formula & symmetry & method & result \\
\hline
orthorhombic nickel uranium selenide NiUSe$_{3}$ & Pnma, #62 & r2SCAN & centre of gravity of the occupied Se 4p states with respect to the Fermi energy -3.35 eV \\
orthorhombic mercury tin iodide Hg$_{2}$SnI$_{2}$ & Cmmm, #65 & r²SCAN+rVV10 & centre of gravity of the occupied I 5p states with respect to the Fermi energy -2.73 eV \\
monoclinic Bi$_{2}$PSeY$_{4}$ & P2/m, #10 & r²SCAN+rVV10 & centre of gravity of the occupied P 3p states with respect to the Fermi energy -3.32 eV; number of 4p electrons per selenium atom in filled states 4.7; centre of gravity of the occupied Se 4p states with respect to the Fermi energy -4.92 eV \\